Ti2TaHf3N6 (space group C2/m, No. 12)
functional: PET-OMAD-S (machine-learned potential)
unit-cell volume: 254.0 Å³
number of atoms in the cell: 24
volume per atom: 10.58 Å³

ZnCaRb2Br6 (space group Fm-3m, No. 225)
functional: PET-MAD-S 1.6 (machine-learned potential)
unit-cell volume: 1294 Å³
number of atoms in the cell: 40